First-principles data

| Formula | Space group | Functional | Remark | Result |
|---|---|---|---|---|
| ScLuF6 | Fm-3m | PBE0 | - | conventional cell volume 575.0 Å³; number of formula units Z 4 |
| PtMnB | Cmcm | DFT-r2SCAN | - | cell volume 139.0 Å³; number of formula units Z 4; volume per atom 11.58 Å³ |
| GaSi2As | Pmn21 | DFT-r2SCAN | - | volume of the unit cell 171.3 Å³; number of formula units Z 2 |
| AsS2 | P21 | vdW-DF3-opt2 | - | unit cell volume (24 atoms) 520.8 Å³; volume per atom 21.70 Å³ |
| HfGaInF6 | C2 | DFT-r2SCAN | - | cell volume 356.2 Å³; number of atoms in the cell 18 |
| LaAgIn5 | P4/mmm | SevenNet-l3i5 (machine-learned potential) | - | cell volume V (Z = 1) 184.3 Å³ |
| GaNiFeTi | F-43m | DFT-PBEsol | not the ground state | conventional cell volume (Z = 4) 193.3 Å³ |
| NbZrSrKO6 | F-43m | DFT-PBEsol | - | volume of the unit cell (Z = 4) 535.7 Å³; volume per atom 13.39 Å³ |
| AuInSb2 | P3m1 | PET-OMat-S (machine-learned potential) | - | volume of the unit cell 132.3 Å³; number of formula units Z 1 |
| Sn2Ni3Sb | Cmcm | DFT-PBEsol | - | cell volume 401.4 Å³; number of formula units Z 4 |
| Au2AgNi9C3 | P-3m1 | DFT-PBEsol | - | conventional cell volume 163.0 Å³; number of formula units Z 1 |
| InIr2Er2 | Immm | DFT-r2SCAN | - | conventional cell volume (Z = 2) 208.5 Å³ |